Q: What does r²SCAN give for ZrWRe2N6 (C2) (temperature: 300)?
A: The 4-phonon to total scattering rate ratio for heat-carrying modes (phonon BTE, r2SCAN, 300 K) is 1.7 % and the phonon MFP at 50% of cumulative κ_L at 300 K from the Boltzmann transport equation with r2SCAN is 136.5 nm.